Computed values

ZrSe2S in Pnma
functional: a learned potential, harmonic, on a structure that the potential relaxed and DFT didn't
ratio of the lowest phonon gap's upper edge to its lower (1 if there is no gap) by a learned potential: 1.04
zero-point energy by a learned potential: 34.8 meV per atom
vibrational entropy at 298 K by a learned potential: 129.2 J/(mol K)

spinel CuZr2S4
functional: PBEsol, quasi-harmonic to first order, at constant pressure, with the electrons' part, if any
heat capacity at constant pressure at 300 K by PBEsol: 161.0 J/(mol K)

MgAg in R-3m
functional: PET-OMAD-S (machine-learned potential)
mean linear thermal expansion coefficient at 300 K: 23.20 10⁻⁶/K
mean Grüneisen parameter at 300 K: 2.098
heat capacity at constant pressure at 300 K: 49.34 J/(mol K)
entropy at 298.15 K: 75.74 J/(mol K)
measured: MgAg (Pm-3m): heat capacity 48.8 J/(mol K) (290 to 373 K, mean over 17-100 C); MgAg (Pm-3m): linear thermal expansion coefficient 21 10⁻⁶/K (293 K)

wurtzite ZnS in P63mc
functional: PBEsol
entropy at 298.15 K: 58.82 J/(mol K)
measured: ZnS (cubic, F-43m): standard entropy 57.7 J/(mol K) (298 K)

GeIr2Se2S in P2_1, element: Ge
functional: a learned potential, harmonic, on a structure that the potential relaxed and DFT didn't
ratio of the lowest phonon gap's upper edge to its lower (1 if there is no gap) by a learned potential: 1.07
zero-point energy by a learned potential: 41.2 meV per atom
vibrational entropy at 298 K by a learned potential: 159.6 J/(mol K)
mean frequency of Ge's vibrations by a learned potential: 222 cm⁻¹
root-mean-square displacement of Ge along one axis at 298 K by a learned potential: 0.058 Å

Tl2Ba2O3 in I2_13
functional: r2SCAN, quasi-harmonic to first order, at constant pressure, with the electrons' part, if any
heat capacity at constant pressure at 300 K by r2SCAN: 169.4 J/(mol K)

BaCu2ThTe4 in C2/m, element: Cu
functional: PBEsol, harmonic
ratio of the lowest phonon gap's upper edge to its lower (1 if there is no gap) by PBEsol: 1
zero-point energy by PBEsol: 18.3 meV per atom
vibrational entropy at 298 K by PBEsol: 375.2 J/(mol K)
mean frequency of Cu's vibrations by PBEsol: 106 cm⁻¹
mean force constant of Cu by PBEsol: 50 N/m
root-mean-square displacement of Cu along one axis at 0 K by PBEsol: 0.0583 Å

ScAlN2 in P3m1
functional: PBEsol
lowest optical phonon at the zone centre (negative if imaginary): 207.4 cm⁻¹
mean linear thermal expansion coefficient at 300 K: 3.360 10⁻⁶/K
mean Grüneisen parameter at 300 K: 0.688
heat capacity at constant pressure at 300 K: 69.12 J/(mol K)
entropy at 298.15 K: 56.28 J/(mol K)

Al2SbP in P3m1
functional: PET-OMAD-S (machine-learned potential)
lowest optical phonon at the zone centre (negative if imaginary): 69.00 cm⁻¹
mean linear thermal expansion coefficient at 300 K: 3.864 10⁻⁶/K
thermal expansion coefficient across the c axis at 300 K: 11.31 10⁻⁶/K
thermal expansion coefficient along the c axis at 300 K: -11.04 10⁻⁶/K
mean Grüneisen parameter at 300 K: 0.490
heat capacity at constant pressure at 300 K: 87.92 J/(mol K)

V5B3C in Cmcm
functional: a learned potential, quasi-harmonic to first order, at constant pressure, on a structure that the potential relaxed and DFT didn't
heat capacity at constant pressure at 300 K by a learned potential: 156.6 J/(mol K)

Rb3KF4 in Pm-3m
functional: PBEsol
mean electronic relative permittivity: 2.113
mean linear thermal expansion coefficient at 300 K: 36.24 10⁻⁶/K
mean Grüneisen parameter at 300 K: 1.750
heat capacity at constant pressure at 300 K: 202.80 J/(mol K)
entropy at 298.15 K: 313.60 J/(mol K)
long-wavelength refractive index (mean over directions): 1.454

Hf2Ni2SnGe in P-4m2
functional: PBEsol
mean linear thermal expansion coefficient at 300 K: 7.874 10⁻⁶/K
mean Grüneisen parameter at 300 K: 1.555
heat capacity at constant pressure at 300 K: 142.14 J/(mol K)
entropy at 298.15 K: 191.16 J/(mol K)

LaNi2P2 in I4/mmm
functional: PBEsol, harmonic, at constant volume
harmonic heat capacity at 298 K by PBEsol: 114.0 J/(mol K)

KGaGe in P6_3/mmc, element: K
functional: r2SCAN+rVV10, harmonic, at constant volume
harmonic heat capacity at 298 K by r2SCAN: 71.4 J/(mol K)

Nb4Fe3RuSb4 in P-43m
functional: PBEsol
mean linear thermal expansion coefficient at 300 K: 6.400 10⁻⁶/K
mean Grüneisen parameter at 300 K: 1.628
heat capacity at constant pressure at 300 K: 278.0 J/(mol K)
entropy at 298.15 K: 342.0 J/(mol K)
birefringence (extraordinary less ordinary index): 0.000

rock-salt ScN
functional: PET-OMAD-S (machine-learned potential)
mean linear thermal expansion coefficient at 300 K: 7.911 10⁻⁶/K
mean Grüneisen parameter at 300 K: 1.653
heat capacity at constant pressure at 300 K: 37.76 J/(mol K)
entropy at 298.15 K: 29.42 J/(mol K)
measured: linear thermal expansion coefficient 8.1 10⁻⁶/K (Debye-Scherrer X-ray diffraction), heat capacity 37 J/(mol K), standard entropy 29.7 J/(mol K) (298.15 K)